Simulation summary

We ran DFT-r2SCAN on Sc4YZn5 (P4/mmm) and found that its product of resistivity and electron mean free path along the least favourable axis is 18.4 ×10⁻¹⁶ Ω m².
We ran DFT-r2SCAN on Ga3RhSr4 (Pmm2) and found that its product of resistivity and electron mean free path along the least favourable axis is 46.5 ×10⁻¹⁶ Ω m².
When Nb6RuTi2 (C2/m) is calculated with DFT-r2SCAN, the product of resistivity and electron mean free path along the least favourable axis is 12.0 ×10⁻¹⁶ Ω m².
We ran DFT-r2SCAN on GeSY (P4/nmm) and found that its product of resistivity and electron mean free path along the least favourable axis is 173 ×10⁻¹⁶ Ω m².
When NiP3V2 (C2/m) is calculated with DFT-r2SCAN, the product of resistivity and electron mean free path along the least favourable axis is 38.0 ×10⁻¹⁶ Ω m².
We ran DFT-r2SCAN on SrRuOsP2 (I-4m2) and found that its product of resistivity and electron mean free path along the least favourable axis is 24.0 ×10⁻¹⁶ Ω m².
When Cu4Zn (C2/m) is calculated with DFT-r2SCAN, the product of resistivity and electron mean free path along the least favourable axis is 7.57 ×10⁻¹⁶ Ω m².
We ran DFT-r2SCAN on NaCeAu2P2 (P-3m1) and found that its product of resistivity and electron mean free path along the least favourable axis is 217 ×10⁻¹⁶ Ω m² and its spin polarization P of the electric current is -28 %.
We ran DFT-r2SCAN on Ag8Ca3Sn (R3m) and found that its product of resistivity and electron mean free path along the least favourable axis is 30.1 ×10⁻¹⁶ Ω m².
When Ba2Ga3PdSn4 (P-4m2) is calculated with DFT-r2SCAN, the product of resistivity and electron mean free path along the least favourable axis is 96.2 ×10⁻¹⁶ Ω m².
When Ir3Te4S2 (C2/m) is calculated with DFT-r2SCAN, the product of resistivity and electron mean free path along the least favourable axis is 224 ×10⁻¹⁶ Ω m².
When Al2Pd9Ta (P4/mmm) is calculated with DFT-r2SCAN, the product of resistivity and electron mean free path along the least favourable axis is 26.9 ×10⁻¹⁶ Ω m².
When Al3Mg2Pd (R-3m) is calculated with DFT-r2SCAN, the product of resistivity and electron mean free path along the least favourable axis is 17.2 ×10⁻¹⁶ Ω m².
We ran r²SCAN+rVV10 on SbSn5Te4 (I4/m) and found that its product of resistivity and electron mean free path along the least favourable axis is 28.8 ×10⁻¹⁶ Ω m².
When Ba2Ca3Si7 (P-62m) is calculated with DFT-r2SCAN, the product of resistivity and electron mean free path along the least favourable axis is 200 ×10⁻¹⁶ Ω m².
When Al4GePd3Sr2 (P-4m2) is calculated with DFT-r2SCAN, the product of resistivity and electron mean free path along the least favourable axis is 75.3 ×10⁻¹⁶ Ω m².
When Ga3SnZn3 (P63/mmc) is calculated with DFT-r2SCAN, the product of resistivity and electron mean free path along the least favourable axis is 12.7 ×10⁻¹⁶ Ω m².
We ran DFT-r2SCAN on As3Ir4La2P (P-4m2) and found that its product of resistivity and electron mean free path along the least favourable axis is 39.4 ×10⁻¹⁶ Ω m².
When La3N2Br (P63/mmc) is calculated with DFT-r2SCAN, the product of resistivity and electron mean free path along the least favourable axis is 526 ×10⁻¹⁶ Ω m².
When SrIrGe2Si (I4mm) is calculated with DFT-r2SCAN, the product of resistivity and electron mean free path along the least favourable axis is 22.4 ×10⁻¹⁶ Ω m².
When C6NbTi5 (C2/m) is calculated with DFT-r2SCAN, the product of resistivity and electron mean free path along the least favourable axis is 16.2 ×10⁻¹⁶ Ω m².
We ran DFT-r2SCAN on Au3Bi2Ga2 (C2/m) and found that its product of resistivity and electron mean free path along the least favourable axis is 29.2 ×10⁻¹⁶ Ω m².
When GeNV3 (Cmcm) is calculated with DFT-r2SCAN, the product of resistivity and electron mean free path along the least favourable axis is 13.2 ×10⁻¹⁶ Ω m².
We ran DFT-r2SCAN on C3Cr4Fe3Sc2 (C2/c) and found that its product of resistivity and electron mean free path along the least favourable axis is 72.9 ×10⁻¹⁶ Ω m².